First-principles data

crystal  symmetry  case  functional  lowest zone-center optical phonon frequency (negative if imaginary) [cm⁻¹]
MnPt5  Cmmm, No. 65  -2% biaxial strain parallel to (010)  r²SCAN  90.68